First-principles data

Formula; Theory; Remark; Result
cubic Rb2TeCl6(110)/tetragonal CuGaS2(110) interface; r2SCAN+rVV10; -; "work of separation 0.300 J/m²; shortest distance across 2.41 Å; interface dipole -1.05 eV"
P63/mmc Ti3AlC2(0001) on Pm-3m RbMnF3(111); r2SCAN+rVV10; this method failed a lab check: work of separation; work of separation 2.21 J/m²
cubic ZrN(100)/tetragonal WSi2(001) interface; r2SCAN+rVV10; -; "work of separation 3.13 J/m²; shortest distance across 1.83 Å; contact potential -2.43 eV"
LiTaO3(10−10)/Co(0001) interface; r2SCAN+rVV10; this method failed a lab check: a work of adhesion's change between two substrates; "work of separation 1.22 J/m²; work of adhesion (at most twice the metal's surface energy) 1.22 J/m²; contact angle 121 degrees"
cubic Cs2TeCl6(100)/tetragonal SnO2(110) interface; r2SCAN+rVV10; -; "work of separation 0.337 J/m²; shortest distance across 2.43 Å; interface dipole -1.81 eV"
hexagonal Ho(0001)/cubic SrHg(111) interface; r2SCAN+rVV10; -; "work of separation 1.76 J/m²; shortest distance across 2.87 Å; contact potential 0.331 eV"
cubic Cu3NbSe4(110)/tetragonal CdSiAs2(110) interface; r2SCAN+rVV10; -; "work of separation 0.73 J/m²; shortest distance across 2.28 Å; interface dipole -0.24 eV"
cubic ZnAl2S4(110)/cubic Ge(110) interface; r2SCAN+rVV10; -; "work of separation 1.20 J/m²; shortest distance across 2.29 Å; interface dipole 1.41 eV"
orthorhombic Pd3S(001)/monoclinic LaNbO4(110) interface; r2SCAN+rVV10; this method failed a lab check: work of separation; work of separation 1.24 J/m²
Pnma MoO3(100) on P21/m Zn3Mo2O9(001); r2SCAN+rVV10; -; "work of separation 0.33 J/m²; shortest distance across 2.53 Å; interface dipole 0.31 eV"
P6/mmm SrPd5(10-10) on Pm-3n Nb3Au(110); r2SCAN+rVV10; -; "work of separation 4.87 J/m²; shortest distance across 2.49 Å; contact potential 1.16 eV"
MoB2(01−12)/Au(001) interface; r2SCAN+rVV10; -; "work of separation 2.98 J/m²; work of adhesion (at most twice the metal's surface energy) 2.79 J/m²; contact angle 0 degrees; spacing 1.82 Å"
tetragonal Ti2N(110)/trigonal La2O3(01-11) interface; r2SCAN+rVV10; this method failed a lab check: work of separation; work of separation 2.10 J/m²
cubic SrSe(100)/tetragonal KInTe2(211) interface; r2SCAN+rVV10; -; "work of separation 0.383 J/m²; shortest distance across 2.74 Å; interface dipole -0.595 eV"
Ia-3 Lu2O3(100) on P-1 HfZrO4(001) [baddeleyite (001)]; r2SCAN+rVV10; -; "work of separation 1.93 J/m²; shortest distance across 2.07 Å; interface dipole -0.01 eV"
orthorhombic Ba2PdF6(100)/cubic HfPdSn(100) interface; r2SCAN+rVV10; -; "work of separation 1.87 J/m²; shortest distance across 2.04 Å; interface dipole 0.44 eV"
tetragonal CdSnAs2(110)/cubic AlSb(110) interface; r2SCAN+rVV10; -; "work of separation 1.47 J/m²; shortest distance across 2.43 Å; interface dipole 0.02 eV"
tetragonal SrAu2O4(112)/tetragonal MgF2(110) interface; r2SCAN+rVV10; -; "work of separation 1.10 J/m²; shortest distance across 2.01 Å; interface dipole -0.30 eV"
cubic HfIr3(110)/cubic CdO(100) interface; r2SCAN+rVV10; this method failed a lab check: work of separation; work of separation 2.14 J/m²
orthorhombic LaRh(010)/orthorhombic Ta3N5(001) interface; r2SCAN+rVV10; this method failed a lab check: work of separation; work of separation 2.05 J/m²
trigonal CuScS2(11-20)/trigonal BaZnO2(10-10) interface; r2SCAN+rVV10; -; "work of separation 2.10 J/m²; shortest distance across 1.91 Å; interface dipole 0.849 eV"
F-43m GaAs(111)B on P63/mmc CaIn2P2(0001), fit 2; r2SCAN+rVV10; -; "work of separation 1.65 J/m²; shortest distance across 2.57 Å; interface dipole 0.999 eV"
hexagonal Ti3AlC2(0001)/rhombohedral Bi2Se3(0001) interface; r2SCAN+rVV10; this method failed a lab check: work of separation; work of separation 3.15 J/m²
monoclinic YTaO4(001)/cubic ZnSe(110) interface; r2SCAN+rVV10; -; "work of separation 0.74 J/m²; shortest distance across 1.98 Å; interface dipole 0.05 eV"
cubic Ca3BiN(110)/tetragonal InGaAs2(112) [zincblende (110)] interface; r2SCAN+rVV10; -; "work of separation 0.77 J/m²; shortest distance across 2.85 Å"
tetragonal ZnSnAs2(110)/monoclinic MgMoO4(110) interface; r2SCAN+rVV10; -; "work of separation 0.288 J/m²; shortest distance across 2.29 Å; interface dipole 0.397 eV"
hexagonal Cr2AlC(0001)/orthorhombic SrIn2O4(001) interface; r2SCAN+rVV10; this method failed a lab check: work of separation; work of separation 2.22 J/m²
tetragonal BAsO4(100)/tetragonal NiF2(110) interface; r2SCAN+rVV10; -; "work of separation 0.90 J/m²; shortest distance across 1.45 Å; interface dipole 0.41 eV"
rhombohedral Y2C(0001)/cubic Ni3Si(111) interface; r2SCAN+rVV10; -; "work of separation 3.42 J/m²; shortest distance across 2.68 Å; contact potential -1.26 eV"
TiN(001) on Li2SiO3(100) (lithium metasilicate structure); r2SCAN+rVV10; this method failed a lab check: a work of adhesion's change between two substrates; "work of separation 0.580 J/m²; work of adhesion (at most twice the metal's surface energy) 0.579 J/m²; contact angle 132 degrees"
Pd2Si(11−21)/Rh(111) interface; r2SCAN+rVV10; this method failed its lab check; "work of separation 4.24 J/m²; work of adhesion (at most twice the metal's surface energy) 4.24 J/m²; contact angle 54 degrees"
hexagonal Hf(0001)/tetragonal BaO2(001) interface; r2SCAN+rVV10; this method failed a lab check: work of separation; work of separation 7.23 J/m²